DFT results

We ran rVV10 on triclinic BiSe2 (space group P-1, triclinic) (at a pressure of 2 GPa) (remark: doubtful: the gap is so narrow that the bands may be inverted) and found that its electron band mass is 0.10 m0.